At the r2SCAN, quasi-harmonic to first order, at constant pressure, with the electrons' part, if any level, monoclinic Zr5N6 [C2/m, monoclinic] shows a CP (r²SCAN, T = 300 K) of 220 J/(mol K). At the r²SCAN level, orthorhombic Sr2GaSn6 [Amm2, orthorhombic] shows an energy above hull (E_hull) of 107 meV/atom, a cohesion energy of 3.20 eV atom⁻¹, a Fermi-level density of states of 0.29 per eV per atom, a bare linear specific-heat coefficient γb of 6.12 mJ/(mol K²), a volumetric mass density of 5.95 g/cm³ and a ΔHf (incl. SOC) of -0.313 eV atom⁻¹. At the r²SCAN level, Ba2MgAu4Si3 [P-4m2] shows an energy above hull (E_hull) of 67 meV/atom, a cohesion energy of 3.89 eV atom⁻¹, a Fermi-level density of states of 0.35 per eV per atom, a bare linear specific-heat coefficient γb of 8.2 mJ/(mol K²), a volumetric mass density of 8.88 g/cm³ and a ΔHf (incl. SOC) of -0.559 eV atom⁻¹. At the r2SCAN, harmonic, at constant volume level, tetragonal TaSiAs [P4/nmm, tetragonal] shows a harmonic vibrational heat capacity at 298 K calculated with r2SCAN of 66.6 J/(mol K). At the r²SCAN level, rhombohedral Ag6IrF12 [R-3, rhombohedral] shows an isochoric heat capacity CV at T = 50 K of 158 J/(mol K), an isochoric heat capacity CV at T = 100 K of 283 J/(mol K), an isochoric heat capacity CV at T = 200 K of 391 J/(mol K), an isochoric heat capacity CV at T = 298 K of 429 J/(mol K), an isochoric heat capacity CV at T = 600 K of 462 J/(mol K) and an isochoric heat capacity CV at T = 1000 K of 469 J/(mol K). According to PBEsol+DMFT, tetragonal Ti2Co4GeAl [P4/mmm, tetragonal] has a coefficient of the T-linear term in the electronic heat capacity of 38.184 mJ/(mol K²). According to r²SCAN, tetragonal ErPO4 [I41/amd, tetragonal] has a phonon entropy at 50 K of 5.4 J/(mol K), a phonon entropy at 100 K of 22.8 J/(mol K), a phonon entropy at 200 K of 63.0 J/(mol K), a phonon entropy at 298 K of 97.8 J/(mol K), a phonon entropy at 600 K of 178.8 J/(mol K) and a phonon entropy at 1000 K of 248.4 J/(mol K). According to r²SCAN, MgPd2Si [Pnma] has an energy above hull (E_hull) of 15 meV/atom, a cohesion energy of 4.32 eV atom⁻¹, a Fermi-level density of states of 0.37 per eV per atom, a bare linear specific-heat coefficient γb of 3.48 mJ/(mol K²) and a volumetric mass density of 7.05 g/cm³.